DFT results

* Ta₆NiPt₃ (Amm2, no. 38), -0.75% equibiaxial strain in (100): DFT (PBEsol) DOS near E_F (about ±0.2 eV) 0.755 states/eV per atom, total energy per atom referenced to zero strain 2.328 meV/atom, ⟨σ_∥⟩ (tension positive) -3.220 GPa
* Pu3CSb (Pm-3m): r2SCAN meta-GGA E_F-referenced center of mass of the occupied Sb 5s partial DOS -9.82 eV, electron occupation of the 5p subshell per antimony atom 3.3, E_F-referenced center of mass of the occupied Sb 5p partial DOS -3.12 eV